Simulation summary

Crystal; Space group; Case; Method; Remark; Result
WSeBr2I2; P1; -; LDA; doubtful: it includes the strain energy of another functional's geometry; ΔHf -0.55 eV atom⁻¹
monoclinic ZrO2; P2_1/c; yttrium–nitrogen defect pair (Y_Zr–N_O); HSE06; -; "metastable charge-state transition level (+3/+2) referenced to the VBM 1.91 eV; metastable charge-state transition level (+3/+2) under the CBM 3.30 eV; metastable charge-state transition level (+2/+1) referenced to the VBM 1.48 eV; metastable charge-state transition level (+2/+1) under the CBM 3.73 eV; metastable charge-state transition level (+1/0) referenced to the VBM 2.25 eV; metastable charge-state transition level (+1/0) under the CBM 2.96 eV"
MgZr2Ga2; P4/mbm; (310) face; r2SCAN; -; surface energy 1.67 J/m2
SrVP; P4/nmm; -; r²SCAN+rVV10; -; "magnitude of e²qQ/h at the V site 0.815 MHz; highest V NQR frequency 0.175 MHz; Vzz at the P nucleus -0.16 ×10²¹ V/m²; phosphorus electric field gradient (EFG) asymmetry parameter 0.00"
Y2Ni3MnGe4; P-4m2; -1.6% biaxial strain parallel to (001); MACE-MPA-0 (machine-learned potential); -; "strain energy Es 3.259 meV/atom; mean in-plane stress σ∥ (positive = tensile) -2.003 GPa"
Lu2Sc6SbAs7; Imm2; uniaxially strained by -2% along [010]; PBEsol; -; cell volume per atom 20.7 A^3/atom
CoCr4Te8; P-3m1; -; r2SCAN; -; "11 component of the elastic stiffness tensor in Voigt notation 82.8 GPa; 12 component of the elastic stiffness tensor in Voigt notation 32.5 GPa; 13 component of the elastic stiffness tensor in Voigt notation 30.4 GPa; 33 component of the elastic stiffness tensor in Voigt notation 50.4 GPa; 44 component of the elastic stiffness tensor in Voigt notation 29.5 GPa; 14 component of the elastic stiffness tensor in Voigt notation 5.7 GPa"
BaPd2Au; R-3m; (10-10) surface, 5.3 Å film; MS-B86bl; -; electronic DOS in a window of about ±0.2 eV centered on the Fermi energy 0.415 states/eV per atom
TlVO3; Pbcm; -; r2SCAN; -; energy offset between the first and second valence bands 0.00 eV
F-43m ZnS(100) with an I4/mmm Mn3Ga(001) overlayer; -; -; r²SCAN+rVV10; this method failed a lab check: work of separation; work of separation W_sep 1.99 J/m2
SmMoO4Cl; C2/m; -; HSE06; -; D_calc 4.52 g/cm3
β-HfB2O5; -; -; B3LYP; -; "aggregate shear modulus 141 GPa; Young's modulus (isotropic average) 351 GPa; ν_iso 0.245; stiffness matrix element C11 407 GPa; stiffness matrix element C12 138 GPa; stiffness matrix element C13 102 GPa"
InRhIrO6; P-31c; -; HSE06; -; calculated E_gap 0.00 eV
Mg2Cd2TeS3; Pm; -; HSE06; doubtful: it includes the strain energy of another functional's geometry; enthalpy of mixing ΔH_mix from the Pm end members MgCdTe2 and MgCdS2 -8.695 meV/atom
Hf3SnS7Se; P3m1; -; HSE06+D3(BJ); -; calculated E_gap 1.25 eV
CaCF; C2/m; -; r2SCAN; -; "11 component of the elastic stiffness tensor in Voigt notation 116 GPa; 12 component of the elastic stiffness tensor in Voigt notation 43.2 GPa; 13 component of the elastic stiffness tensor in Voigt notation 58.1 GPa; 22 component of the elastic stiffness tensor in Voigt notation 113 GPa; 23 component of the elastic stiffness tensor in Voigt notation 39.4 GPa; 33 component of the elastic stiffness tensor in Voigt notation 108 GPa"